DFT results

| compound | space group | method | result |
|---|---|---|---|
| Cs2Nb40Sb11Te4I2 | Imm2 | r2SCAN+rVV10 | volume of the unit cell (118 atoms) 2558 Å³; volume per atom 21.68 Å³ |
| Sr2ScLaIr | P4/mmm | PBEsol | unit cell volume 182.7 Å³; number of atoms in the cell 5; volume per atom 36.54 Å³ |
| ZrGeSi2O8 | P2/m | PBE | unit-cell volume (Z = 1) 116.1 Å³ |
| LaSn2Pb | P4/mmm | PET-OMat-S (machine-learned potential) | unit-cell volume 115.6 Å³; number of atoms in the cell 4 |
| ScPdZn11 | C2/m | r²SCAN | unit-cell volume (26 atoms) 385.8 Å³; volume per atom 14.84 Å³ |
| Ca2CoReO6 | I4/m | SevenNet-0 (machine-learned potential) | volume of the unit cell 239.5 Å³; number of formula units Z 2 |
| AgSe | C2/m | r²SCAN | cell volume 176.0 Å³; number of atoms in the cell 8 |
| CaZrN2 | Imma | HSE03+SOC | volume of the unit cell 416.6 Å³; number of formula units Z 8 |
| Ti3Al | P63/mmc | r²SCAN | volume of the conventional unit cell (Z = 2) 132.5 Å³; volume per atom 16.56 Å³ |
| Sb2S2Te | I4/mmm | r2SCAN+D4 | unit cell volume (Z = 2) 252.4 Å³ |
| Sc3SiSe2 | C2/c | r²SCAN | cell volume 491.8 Å³; number of atoms in the cell 24; volume per atom 20.49 Å³ |
| CaLaAg | I4mm | rMS-RPBEl | volume of the conventional unit cell 194.7 Å³; number of formula units Z 2; volume per atom 32.45 Å³ |